Computed values

* MnNi5 (Cmmm): MEAM (force field) unit cell volume (12 atoms) 134.0 Å³
* K2NaLiI4 (Imma): r2SCAN+rVV10 volume of the conventional unit cell 1154 Å³, number of formula units Z 4